When Mg3ZnPb2S4Se2 (space group P1) (-0.75% biaxial strain in the (001) plane) is calculated with DFT-HSE06, the distance from magnesium to the furthest atom in its first coordination sphere is 2.639 Å and the lattice strain Δd/d$_{0}$ of the (001) planes is 0.929 %.